At the r²SCAN+rVV10 level, the (210) surface plane of rock-salt CaSe (terminated by a half-occupied layer of CaSe over CaSe) shows a theoretical Eg(surface) of 2.33 eV. According to DFT (r2SCAN), the (11-1) surface plane of SrBeF4 (space group P2_1/c, No. 14) (terminated by F (out of 3 F) over 2 F (out of 3 F) and Sr) has a theoretical Eg(surface) of 7.81 eV. At the r²SCAN+U level, the (2-1-11) surface plane of Na14Mn2O9 (space group P-3, No. 147) (terminated by Na over Na and Na3Mn) shows a theoretical Eg(surface) of 0.97 eV. According to DFT (r2SCAN), the (310) surface of InGa2N3 (space group Cmc21) (ending in InGa2N2 over N) has a theoretical Eg(surface) of 1.17 eV.